| formula | space group | system | method | result |
|---|---|---|---|---|
| Cd₄SeS₃ | Pmn2₁ | 300 K | r²SCAN+rVV10 | lattice thermal conductivity 6.1 W/(m K); isotopically pure lattice thermal conductivity 6.2 W/(m K); lattice thermal conductivity in 100 nm grains 2.8 W/(m K); lattice thermal diffusivity 4.1 mm²/s; isochoric heat capacity 1.50 MJ/(m³ K); heat capacity weighted anharmonic linewidth percent of frequency 1.6 |
| FeCrTeO₆ | P4₂nm | 600 K | r²SCAN+U | lattice thermal conductivity 11 W/(m K); isotopically pure lattice thermal conductivity 11 W/(m K); lattice thermal conductivity in 100 nm grains 7.1 W/(m K); lattice thermal diffusivity 3.1 mm²/s; isochoric heat capacity 3.55 MJ/(m³ K); heat capacity weighted anharmonic linewidth percent of frequency 2.0 |
| NaNdO₂ | I4₁/amd | 300 K | r2SCAN | lattice thermal conductivity (a) 6.1 W/(m K); lattice thermal conductivity (b) 6.1 W/(m K); lattice thermal conductivity (c) 5.3 W/(m K) |
| Mg₃V₂O₈ | Cmce | 300 K | r2SCAN | lattice thermal conductivity (a) 9.3 W/(m K); lattice thermal conductivity (b) 8.6 W/(m K); lattice thermal conductivity (c) 11 W/(m K) |
| K₃GeSe₃ | C2/m | 300 K | r²SCAN+rVV10 | lattice thermal conductivity (a) 0.58 W/(m K); lattice thermal conductivity (b) 0.49 W/(m K); lattice thermal conductivity (c) 0.55 W/(m K) |
| FeVAsO6 | P42nm | at 600 K | r²SCAN+U | lattice thermal conductivity 6.4 W/(m K); isotopically pure lattice thermal conductivity 6.4 W/(m K); lattice thermal conductivity in 100 nm grains 5.1 W/(m K); lattice thermal diffusivity 1.7 mm²/s; isochoric heat capacity 3.86 MJ/(m³ K); heat capacity weighted anharmonic linewidth percent of frequency 3.8 |
| Ca2ZrTiGe2O10 | P-1 | at 300 K | r2SCAN | lattice thermal conductivity (a) 3.1 W/(m K); lattice thermal conductivity (b) 3.5 W/(m K); lattice thermal conductivity (c) 2.9 W/(m K) |
| BaMn(BO₃)₂ | R3̄ | 600 K | r²SCAN+U | lattice thermal conductivity 3.4 W/(m K); isotopically pure lattice thermal conductivity 3.4 W/(m K); lattice thermal conductivity in 100 nm grains 2.7 W/(m K); lattice thermal diffusivity 1.1 mm²/s; isochoric heat capacity 2.99 MJ/(m³ K); heat capacity weighted anharmonic linewidth percent of frequency 3.3 |